DFT results

1. EuIn [P4/mmm]: DFT (r2SCAN) Drude plasma energy ħΩ_p 4.23 eV, v_F,rms 4.90 ×10⁵ m/s, ρ·λ 14.4 ×10⁻¹⁶ Ω m², smallest intraband plasma frequency 4.15 eV, ω_p,max 4.27 eV, resistivity scaling figure of merit ρλ for the best axis 14.3 ×10⁻¹⁶ Ω m²
2. ZrZn11 [I4_1/amd]: DFT (r2SCAN) Drude plasma energy ħΩ_p 3.51 eV, v_F,rms 5.26 ×10⁵ m/s, ρ·λ 22.8 ×10⁻¹⁶ Ω m², smallest intraband plasma frequency 3.37 eV, ω_p,max 3.77 eV, resistivity scaling figure of merit ρλ for the best axis 19.4 ×10⁻¹⁶ Ω m²
3. Y8Sb3Te4S [R-3m]: r²SCAN+rVV10 Drude plasma energy ħΩ_p 3.01 eV, v_F,rms 5.02 ×10⁵ m/s, ρ·λ 29.1 ×10⁻¹⁶ Ω m², smallest intraband plasma frequency 2.84 eV, ω_p,max 3.09 eV, resistivity scaling figure of merit ρλ for the best axis 27.6 ×10⁻¹⁶ Ω m²
4. NbNi6Cu5 [P2/m]: DFT (r2SCAN) Drude plasma energy ħΩ_p 3.47 eV, v_F,rms 3.42 ×10⁵ m/s, ρ·λ 15.6 ×10⁻¹⁶ Ω m², smallest intraband plasma frequency 2.81 eV, ω_p,max 4.45 eV, resistivity scaling figure of merit ρλ for the best axis 10.0 ×10⁻¹⁶ Ω m²
5. Ti2MoAu [P4/mmm]: DFT (r2SCAN) Drude plasma energy ħΩ_p 4.36 eV, v_F,rms 3.84 ×10⁵ m/s, ρ·λ 10.7 ×10⁻¹⁶ Ω m², smallest intraband plasma frequency 4.02 eV, ω_p,max 4.52 eV, resistivity scaling figure of merit ρλ for the best axis 10.1 ×10⁻¹⁶ Ω m²
6. LaCu10In [Pmmm]: DFT (r2SCAN) Drude plasma energy ħΩ_p 4.69 eV, v_F,rms 5.58 ×10⁵ m/s, ρ·λ 13.8 ×10⁻¹⁶ Ω m², smallest intraband plasma frequency 4.28 eV, ω_p,max 5.41 eV, resistivity scaling figure of merit ρλ for the best axis 10.9 ×10⁻¹⁶ Ω m²
7. ScMg2In4 [Cmmm]: DFT (r2SCAN) Drude plasma energy ħΩ_p 4.73 eV, v_F,rms 7.30 ×10⁵ m/s, ρ·λ 17.0 ×10⁻¹⁶ Ω m², smallest intraband plasma frequency 4.20 eV, ω_p,max 5.05 eV, resistivity scaling figure of merit ρλ for the best axis 14.8 ×10⁻¹⁶ Ω m²
8. ScPt6Sn [P4/mmm]: DFT (r2SCAN) Drude plasma energy ħΩ_p 3.66 eV, v_F,rms 4.04 ×10⁵ m/s, ρ·λ 16.8 ×10⁻¹⁶ Ω m², smallest intraband plasma frequency 3.62 eV, ω_p,max 3.73 eV, resistivity scaling figure of merit ρλ for the best axis 16.3 ×10⁻¹⁶ Ω m²